First-principles data

BiZnCsF₆ (space group P312); r²SCAN+D4; volume of the unit cell 186.2 Å³; number of atoms in the cell 9; volume per atom 20.69 Å³
HfMgF₆ (space group Fm3̄m); SCAN; volume of the unit cell 494.0 Å³; number of formula units Z 4; volume per atom 15.44 Å³
antifluorite Be₂C; DFT (PBEsol); volume of the unit cell (Z = 4) 80.06 Å³
CsCl-type ZnAu; DFT (PBE); volume of the unit cell (Z = 1) 32.22 Å³
CuAgLa₂O₂S₂ (space group P4̄m2); r2SCAN meta-GGA; volume of the unit cell 143.4 Å³; number of formula units Z 1; volume per atom 17.92 Å³
Ag₂Mo₅ (space group Fmmm); r2SCAN meta-GGA; volume of the unit cell (Z = 4) 449.7 Å³
Ga₃V₂ (space group P1̄); r²SCAN-L; volume of the unit cell (Z = 1) 71.96 Å³
TaAsO (space group P2₁/c); DFT (PBEsol); volume of the unit cell (12 atoms) 182.0 Å³
BiZrSe (space group Immm); HSE06 hybrid DFT; volume of the unit cell 294.8 Å³; number of formula units Z 4
GaCuTe₂ (space group R3̄m); DFT (PBE); volume of the unit cell (hexagonal axes, 12 atoms) 276.2 Å³
PaN (space group Fm3̄m); DFT (PBE); volume of the unit cell (Z = 4) 121.5 Å³; volume per atom 15.19 Å³
ZnCaSeTe (space group R3m); DFT (PBEsol); volume of the unit cell (hexagonal axes) 293.4 Å³; number of atoms in the cell 12
rock salt LaAs (space group Fm3̄m); rSCAN; volume of the unit cell 238.3 Å³; number of formula units Z 4
tetragonal MoSi₂; DFT (PBEsol); volume of the unit cell (Z = 2) 79.71 Å³
Y10FeCd3 (space group P63/mmc); DFT (PBE); volume of the unit cell 782.6 Å³; number of atoms in the cell 28
Mo₂W₂SSe₇ (space group P3m1); GFN1-xTB (tight binding) (remark: doubtful: it relaxed to a cell whose proportions differ from the given one's by over 8%); volume of the unit cell 228.5 Å³; number of formula units Z 1; volume per atom 19.04 Å³
Cr₄GeTe₈ (space group F4̄3m); r²SCAN+rVV10; volume of the unit cell 1439 Å³; number of atoms in the cell 52
ZnBiI (space group Cmcm); BEEF-vdW; volume of the unit cell (Z = 4) 485.9 Å³; volume per atom 40.49 Å³
tetragonal BiOBr; r²SCAN+rVV10; volume of the unit cell (6 atoms) 125.6 Å³
Al₈Cu₂Ni₂W₃Ru (space group Fmmm); HSE06 hybrid DFT; volume of the unit cell 877.0 Å³; number of formula units Z 4
UKF₆ (space group R3̄); HISS; volume of the unit cell (hexagonal axes, 24 atoms) 418.8 Å³
BaSrAg6In (space group P3m1); r²SCAN+SOC; volume of the unit cell (9 atoms) 216.4 Å³; volume per atom 24.04 Å³
UTlGeO₅ (space group C2/c); r²SCAN+U; volume of the unit cell 527.4 Å³; number of atoms in the cell 32; volume per atom 16.48 Å³
V₃CAs (space group Cmcm); r2SCAN meta-GGA; volume of the unit cell (Z = 4) 239.6 Å³
HfTaSi2O7 (space group C2); HSE06 hybrid DFT; volume of the unit cell (Z = 2) 259.3 Å³
SiN (space group Pnnm); PET-MAD-S 1.6 (machine-learned potential); volume of the unit cell 99.69 Å³; number of formula units Z 4; volume per atom 12.46 Å³
GaCu₂Te₃ (space group Cc); r2SCAN meta-GGA; volume of the unit cell (Z = 4) 634.6 Å³
MoZr₅C₂N₄ (space group P6̄m2); OFR2; volume of the unit cell (12 atoms) 142.9 Å³
Ni3CoO4 (space group Pm-3m); r²SCAN+U; volume of the unit cell (8 atoms) 74.24 Å³
TaNb2PO10 (space group Pm); DFT (PBEsol); volume of the unit cell 181.4 Å³; number of formula units Z 1
GeSi₂ (space group P3m1); DFT-LDA; volume of the unit cell 121.4 Å³; number of formula units Z 2; volume per atom 20.24 Å³
Al5BiP4 (space group P21); r2SCAN meta-GGA; volume of the unit cell (20 atoms) 447.6 Å³